According to DFT-PBEsol, Hf3CN2 (C2/m) (C2/m order with 44% unlike pairs) has a volume of 11.6 Å³ per atom.